Calculated properties

BiCuInSe4 (P63/mmc) by r²SCAN+rVV10 => volume 24.9 Å³ per atom
tetragonal AuAg4Te5 (I4/m) by r²SCAN+rVV10 => ρ × λ (worst axis) 17.1 ×10⁻¹⁶ Ω m²
monoclinic Au2AgNiBa8 (P2/m) by r2SCAN => elastic stiffness constant C11 20.6 GPa, elastic stiffness constant C12 9.6 GPa, elastic stiffness constant C13 13.7 GPa, elastic stiffness constant C22 26.4 GPa, elastic stiffness constant C23 14.4 GPa, elastic stiffness constant C33 25.0 GPa
cubic Bi3Sc4 (I-43d) by r²SCAN+rVV10 => E_form -0.77 eV atom⁻¹